DFT results

1. orthorhombic Nb$_3$SiN (Cmcm): r2SCAN meta-GGA lattice constant a 3.316 Å, cell parameter along the b axis 10.40 Å, c-axis lattice parameter 8.175 Å
2. monoclinic YGaMoO$_6$ (P2$_1$/c): r2SCAN meta-GGA formation enthalpy -2.6 eV per atom
3. trigonal Sr$_2$H$_3$I (P$\bar{3}$m1): r2SCAN meta-GGA average electron effective mass 0.64 m₀
4. MnTa2O6 (P42/mnm), at 300 K: r2SCAN+U ω at 50% κ$_{ph}$ accumulation 66 cm-1, ω at 90% κ$_{ph}$ accumulation 225 cm-1
5. orthorhombic C$_4$H$_5$N (Pnma): r2SCAN+rVV10 shifted to the HSE06 gap a-axis refractive index at 589 nm 1.65, index of refraction along b at a wavelength of 589 nm 1.85, refractive index at 589 nm for light polarized along c 1.76
6. tetragonal Cu$_2$TeS (P$\bar{4}$m2): r2SCAN meta-GGA real relative permittivity (n² − k²) at 633 nm -6.4, imaginary dielectric function ε$_2$(633 nm) 1.9
7. Sc2Rh5ZnB2 (P4/mbm): r2SCAN meta-GGA total e–ph coupling constant 0.33, partial λ of the lowest three phonon branches relative to λ$_{tot}$ 14 %, critical temperature for superconductivity 0.00 K, superconducting Tc from anisotropic theory 0.00 K, renormalized Sommerfeld coefficient γ$_0$(1 + λ$_{ep}$) 13 mJ/(K² mol of formula units), D(E$_F$) including both spins 0.43 per eV per atom
8. K2NaMgBr5 (Cmc21): r2SCAN+rVV10 n(K 3p) per atom summed over filled states 6.0, barycentre of the filled part of the K 3p band referenced to the valence band edge E$_v$ -11.75 eV, n(Br 4p) per atom summed over filled states 5.7, barycentre of the filled part of the Br 4p band referenced to the valence band edge E$_v$ -1.15 eV
9. monoclinic Hf$_2$TiS$_6$ (C2/m), hole carriers: r2SCAN + SOC (remark: The undoped crystal's own electrons and holes change the coefficient by 10 μV/K or more up to 10¹⁸ per cm³ at 600 K and up to 10¹⁹ at 900 K, and the second set's often at heavier doping and lower temperature too. Those values hang on the gap, and on giving electrons and holes the same relaxation time. r2SCAN usually makes a gap too narrow. HSE06 gives these bands a gap of 1.28 eV) maximum S²σ/τ at room temperature 14 ×10¹⁰ W/(m K² s), maximum S²σ/τ at 600 K 35 ×10¹⁰ W/(m K² s), maximum S²σ/τ at 900 K 61 ×10¹⁰ W/(m K² s)
10. triclinic Rb$_4$Nb$_2$Si$_8$O$_{23}$ (P$\bar{1}$): r2SCAN meta-GGA B/G 1.26, longitudinal wave velocity 5.30 km/s, shear wave velocity 3.30 km/s, average sound velocity 3.63 km/s, Debye temp. 440 K, minimum lattice thermal conductivity 1.1 W/m·K
11. rhombohedral Y$_2$ZrNi$_9$ (R$\bar{3}$m): r2SCAN meta-GGA mean Bader basin volume V$_{Bader}$ of Y 14.0 Å³, mean Bader basin volume V$_{Bader}$ of Zr 14.4 Å³, mean Bader basin volume V$_{Bader}$ of Ni 13.6 Å³
12. monoclinic CrNbSe$_4$ (P2/m): r2SCAN+rVV10 E$_{exf}$ per unit area 20.4 meV Å⁻², E$_{exfol}$/atom 72 meV per atom, exfoliation energy relative to a lower-energy bulk stacking 21.8 meV Å⁻², monolayer DOS at E$_F$ 0.13 per eV per atom, work function of the layer 5.54 eV
13. tetragonal Ti$_4$NbN$_4$ (I4/m): r2SCAN meta-GGA mass per unit volume 5.89 g/cm3, formation energy ΔE$_{cp}$ relative to the most competing phases 31 meV per atom, atomization energy per atom 6.63 eV per atom, density of states at the Fermi level 0.43 per eV per atom
14. orthorhombic Ba$_4$B$_{11}$O$_{20}$F (Cmc2$_1$): r2SCAN + SOC energy separation of the spin-split valence bands 0.00 meV, spin-splitting energy ΔE (CB) 0.00 meV
15. rhombohedral GeAs$_2$Te$_4$ (R$\bar{3}$m), free-standing 2D crystal, 2 monolayers: DFT-LDA cleaving energy 0.3 J m-2
16. orthorhombic Rh$_8$Zn$_5$B$_4$ (Cmmm): r2SCAN + SOC (remark: The undoped crystal's own electrons and holes change the coefficient by 10 μV/K or more up to 10²¹ per cm³ at 300 K, up to 10²¹ at 600 K and up to 10²¹ at 900 K, and the second set's often at heavier doping and lower temperature too. Those values hang on the overlap, and on giving electrons and holes the same relaxation time. r2SCAN can close a real gap) Seebeck coefficient along c at zero doping and T = 300 K 7 μV K⁻¹, Seebeck coefficient along c at zero doping and T = 600 K 15 μV K⁻¹, Seebeck coefficient along c at zero doping and T = 900 K 21 μV K⁻¹